{"formula": "Co3Fe3Ga2Rh2", "sg": "#99", "xc": "MACE-MPA-0 (machine-learned potential)", "volume of the unit cell (Z = 1) [Å³]": 126.4, "volume per atom [Å³]": 12.64}
{"formula": "Cu2SiTe3", "sg": "#9", "xc": "r2SCAN", "volume of the conventional unit cell (24 atoms) [Å³]": 623.5}
{"formula": "Al5Se8", "sg": "#216", "xc": "r2SCAN", "unit cell volume (52 atoms) [Å³]": 1139}
{"formula": "MoReSe4", "sg": "#187", "xc": "PBE+D3(BJ)", "unit cell volume (Z = 1) [Å³]": 116.4}
{"formula": "HfN", "sg": "Immm", "xc": "PBEsol", "volume of the conventional unit cell (4 atoms) [Å³]": 45.26}
{"formula": "RbAgO", "sg": "I4/mmm", "xc": "PET-OMAD-S (machine-learned potential)", "conventional cell volume [Å³]": 573.5, "number of atoms in the cell": 24}
{"formula": "Ag3AlIn2Te6", "sg": "#5", "xc": "HSE06", "unit-cell volume [Å³]": 791.7, "number of atoms in the cell": 24, "volume per atom [Å³]": 32.99}
{"formula": "Re6ScSn6", "sg": "#191", "xc": "SevenNet-0 (machine-learned potential)", "volume of the unit cell (Z = 1) [Å³]": 249.9}
{"formula": "Al2CaNi3", "sg": "#191", "xc": "r2SCAN", "unit cell volume (Z = 1) [Å³]": 89.28}
{"formula": "Re2SSe3", "sg": "#2", "xc": "HSE06", "volume of the unit cell [Å³]": 275.4, "number of atoms in the cell": 12}
{"formula": "Hf2PtSe4Te2", "sg": "#8", "xc": "HSE06+D3", "volume of the unit cell [Å³]": 462.8, "number of atoms in the cell": 18}
{"formula": "Mn4Fe3CoAl4", "sg": "I4mm", "xc": "MACE-MPA-0 (machine-learned potential)", "cell volume (24 atoms) [Å³]": 285.8}
{"formula": "Cu2GaFeTe4", "sg": "I-4", "xc": "r2SCAN", "volume of the unit cell (16 atoms) [Å³]": 428.9}
{"formula": "CaSr3S4", "sg": "P4/mmm", "xc": "LDA", "unit cell volume [Å³]": 198.0, "number of formula units Z": 1, "volume per atom [Å³]": 24.76}
{"formula": "La4CuPdSn8", "sg": "Cm", "xc": "MACE-MPA-0 (machine-learned potential)", "unit cell volume [Å³]": 762.6, "number of formula units Z": 2, "volume per atom [Å³]": 27.24}
{"formula": "Cd2N2Sr", "sg": "#164", "xc": "rev-vdW-DF2", "cell volume V [Å³]": 84.63, "number of atoms in the cell": 5, "volume per atom [Å³]": 16.93}